crystal & case & method & remark & formation energy [eV per atom] \\
\hline
cadmium chloride & nanosheet & DFT (LDA) & doubtful: it includes the strain energy of another functional's geometry & -1.22 \\